Calculated properties

HfWPtS₆ (P3m1) was studied in r2SCAN+rVV10, where its unit cell volume (Z = 1) equals 178.3 Å³. Within PET-OMat-S (machine-learned potential), WTi₃ (P2/m) is found to have a unit cell volume of 66.64 Å³ and a number of formula units Z of 1. Within DFT-PBE, Ta9Os5Rh2 (I4/mmm) is found to have a unit cell volume (32 atoms) of 524.8 Å³. Within optB86b-vdW, Cs2Te (Fm-3m) is found to have a unit cell volume (12 atoms) of 687.5 Å³. Within DFT-r2SCAN, cubic CsGeI3 (Pm-3m) is found to have a cell volume (5 atoms) of 211.8 Å³. MgNiO₃ (P3̄1c) was studied in r2SCAN+rVV10, where its unit cell volume equals 368.8 Å³ and its number of atoms in the cell equals 40. PbSn₂HgTe₄ (Cmmm) was studied in PET-OMat-S (machine-learned potential), where its cell volume V (Z = 2) equals 519.8 Å³. TlAgCrCl₆ (C2) was studied in r2SCAN+U+rVV10, where its unit cell volume equals 483.5 Å³, its number of atoms in the cell equals 18 and its volume per atom equals 26.86 Å³. Within EAM (force field), FePt₃Ni₁₂ (P4/mmm) is found to have a unit-cell volume of 181.1 Å³ and a number of formula units Z of 1. Within optB86b-vdW, molybdenum borocarbide (Mo₂BC) (Cmcm) is found to have a conventional cell volume of 165.4 Å³ and a number of formula units Z of 4. Within B3LYP, SnGeS₃ (P2₁/c) (remark: it relaxed far from the starting structure) is found to have a cell volume (20 atoms) of 890.4 Å³ and a volume per atom of 44.52 Å³. Within r2SCAN+rVV10, LuIn3GaN5 (R3m) is found to have a volume of the unit cell (hexagonal axes) of 445.1 Å³ and a number of atoms in the cell of 30. V₂Sb₃O₈ (C2/c) was studied in PBE+U, where its cell volume V (52 atoms) equals 732.7 Å³ and its volume per atom equals 14.09 Å³. Ta3W3C5 (Cm) was studied in PET-OMAD-S (machine-learned potential), where its cell volume V equals 245.8 Å³ and its number of formula units Z equals 2. Sr₂HfZrO₆ (R3m) was studied in DFT-PBE, where its unit cell volume (hexagonal axes) equals 431.9 Å³, its number of formula units Z equals 3 and its volume per atom equals 14.40 Å³. V12Mo2SiGe (Fm-3) was studied in OFR2, where its unit cell volume equals 856.1 Å³ and its number of atoms in the cell equals 64. TiTa₆ (R3̄) was studied in EAM (force field), where its cell volume V (hexagonal axes) equals 377.5 Å³ and its number of formula units Z equals 3. Cd₂AgSn₂ (I4₁/amd) was studied in DFT-PBEsol, where its volume of the conventional unit cell (Z = 4) equals 479.8 Å³ and its volume per atom equals 23.99 Å³. Within PET-OMat-S (machine-learned potential), Li₂TaSbO₆ (P4/m) is found to have a unit cell volume of 115.3 Å³ and a number of formula units Z of 1. HfZr₂N (Immm) was studied in DFT-HSE06, where its volume of the unit cell equals 144.1 Å³ and its number of formula units Z equals 2. BaCu₄Ge₂ (Cmmm) was studied in DFT-r2SCAN, where its volume of the unit cell equals 259.4 Å³ and its number of atoms in the cell equals 14. Within SG4, CuAg₆Sn₂ (P6̄2m) is found to have a volume of the conventional unit cell of 159.9 Å³ and a number of atoms in the cell of 9. Within DFT-r2SCAN, Sr2CuNSe (P4/mmm) is found to have a conventional cell volume (Z = 1) of 105.8 Å³. Within DFT-r2SCAN, W2TiN3 (P-6m2) is found to have a conventional cell volume of 60.39 Å³, a number of atoms in the cell of 6 and a volume per atom of 10.06 Å³. Within DFT-r2SCAN, AlGe₂Si₂As (P3m1) is found to have a unit cell volume (12 atoms) of 262.6 Å³. YZn₃GaBi₄ (I4mm) was studied in r2SCAN+rVV10, where its unit cell volume (Z = 2) equals 451.6 Å³ and its volume per atom equals 25.09 Å³. Cu₂MgSiS₄ (Pc) was studied in r2SCAN+rVV10, where its unit cell volume equals 295.4 Å³ and its number of atoms in the cell equals 16. Within DFT-PBEsol, RuCuAl (I4mm) is found to have a conventional cell volume of 77.00 Å³, a number of formula units Z of 2 and a volume per atom of 12.83 Å³. C10H15N3OS (P-1) was studied in r2SCAN+rVV10, where its unit-cell volume (60 atoms) equals 546.6 Å³. Within vdW-DF-cx, zinc-blende indium arsenide is found to have a volume of the unit cell of 227.0 Å³ and a number of atoms in the cell of 8. RbO₃F (R3m) was studied in PBE+D3(BJ), where its cell volume V (hexagonal axes) equals 302.7 Å³, its number of formula units Z equals 3 and its volume per atom equals 20.18 Å³. Be₃ZnTe₄ (R3m) was studied in DFT-PBEsol, where its unit-cell volume (hexagonal axes) equals 565.1 Å³ and its number of formula units Z equals 3.